Computed values

Task: estimate the PET-MAD-S 1.6+D3(BJ) (machine-learned potential) result for In2Al2Te3S3 [Cm].
Answer: cell volume V 552.2 Å³ and number of formula units Z 2

Q: What does r2SCAN give for SnMo3W3Ge [R3]?
A: The unit cell volume (hexagonal axes) is 381.4 Å³, the number of atoms in the cell is 24 and the volume per atom is 15.89 Å³.

Task: estimate the r2SCAN+rVV10 result for CrSiS3 [R-3] (remark: not the ground state).
Answer: volume of the conventional unit cell (hexagonal axes) 566.4 Å³ and number of atoms in the cell 30

Q: What does PET-OMat-S (machine-learned potential) give for NiAl6 [I4/mmm]?
A: The cell volume V (Z = 2) is 211.9 Å³.

Task: estimate the r2SCAN result for In2Th6O [Fm-3m].
Answer: cell volume V (Z = 4) 1002 Å³ and volume per atom 27.84 Å³

Task: estimate the r2SCAN result for GaSrN [Cmcm].
Answer: unit-cell volume 233.6 Å³ and number of formula units Z 4

Task: estimate the SevenNet-l3i5 (machine-learned potential) result for AlIn2YN4 [Pm].
Answer: cell volume 120.1 Å³ and number of atoms in the cell 8

Task: estimate the SevenNet-l3i5 (machine-learned potential) result for Cd3Pt2Sr [P6/mmm].
Answer: cell volume 137.8 Å³ and number of formula units Z 1

Q: What does BEEF-vdW give for GaCoKF6 [P312]?
A: The cell volume is 144.5 Å³ and the number of formula units Z is 1.

Q: What does PBEsol give for VMg2O3 [C2/m]?
A: The unit cell volume is 111.8 Å³ and the number of formula units Z is 2.

Task: estimate the r2SCAN+rVV10 result for SnHfCl6 [P-31c].
Answer: cell volume (16 atoms) 433.4 Å³

Task: estimate the r2SCAN result for Cr2Mn2MgSe6 [R-3].
Answer: unit-cell volume (hexagonal axes, 33 atoms) 673.5 Å³ and volume per atom 20.41 Å³

Task: estimate the PET-OMat-S (machine-learned potential) result for bcc indium metal.
Answer: unit cell volume 55.32 Å³ and number of atoms in the cell 2

Task: estimate the rVV10 result for rhombohedral B4C [R-3m].
Answer: unit-cell volume (hexagonal axes) 334.4 Å³ and number of formula units Z 9

Task: estimate the r2SCAN result for kalsilite (KAlSiO4) [P63].
Answer: volume of the conventional unit cell (Z = 2) 201.5 Å³ and volume per atom 14.39 Å³

Task: estimate the r2SCAN result for Nb3In [P4/mmm].
Answer: cell volume V (4 atoms) 74.60 Å³ and volume per atom 18.65 Å³